[MACE-MPA-0 (machine-learned potential)] beryllium magnesium zinc sulfide (Be2MgZn5S8) (Amm2, #38): cell volume = 605.1 Å³, number of atoms in the cell = 32
[DFT-r2SCAN] calcium lanthanum gallium silicide (CaLaGaSi) (Amm2, #38): unit cell volume = 208.1 Å³, number of atoms in the cell = 8, volume per atom = 26.01 Å³
[PET-MAD-S 1.6 (machine-learned potential)] tin monophosphide (F-43m, #216): cell volume V (Z = 4) = 237.6 Å³
[DFT-r2SCAN] Nb4Sc4Ba7KO24 (P-43m, #215): cell volume V = 557.6 Å³, number of formula units Z = 1, volume per atom = 13.94 Å³
[SevenNet-l3i5 (machine-learned potential)] HgZnTe2 (P3m1): unit cell volume (4 atoms) = 132.6 Å³, volume per atom = 33.15 Å³
[PET-MAD-S 1.6 (machine-learned potential)] indium (Im-3m, #229): unit cell volume (2 atoms) = 52.85 Å³, volume per atom = 26.42 Å³
[DFT-r2SCAN] intermetallic Ca2Ir2ZnIn3 (Cm, #8): unit cell volume = 345.0 Å³, number of atoms in the cell = 16
[Stillinger-Weber (force field)] Cd3ZnTe3Se (R3m, #160): conventional cell volume (hexagonal axes) = 741.1 Å³, number of atoms in the cell = 24, volume per atom = 30.88 Å³
[DFT-r2SCAN] Zr3Ni4Si2Ge2 (Cm): cell volume V = 320.4 Å³, number of formula units Z = 2
[DFT (LDA)] cesium hexafluorotitanate (P-3m1, #164): volume of the unit cell = 150.5 Å³, number of formula units Z = 1
[DFT-r2SCAN] calcium lanthanum silicide (CaLaSi2) (Pmc21, #26): unit-cell volume (Z = 2) = 198.0 Å³, volume per atom = 24.75 Å³
[DFT-r2SCAN] intermetallic PdAuZn2 (Fm-3m, #225): cell volume = 235.5 Å³, number of atoms in the cell = 16, volume per atom = 14.72 Å³